Calculated properties

orthorhombic molybdenum trioxide (space group Pnma) was studied in r2SCAN+U, where its crystal density equals 4.57 g cm⁻³ and its signed distance to the hull of all other phases (positive above) equals 43 meV per atom. In experiments on MoO3 (rhombic, Pnma), the density is 4.7 g/cm³.
Within r2SCAN, hexagonal Ta2VWSe6 (space group P6_322) is found to have a crystal density of 8.83 g cm⁻³, a signed distance to the hull of all other phases (positive above) of 45 meV per atom and a cohesion energy of 5.22 eV atom⁻¹.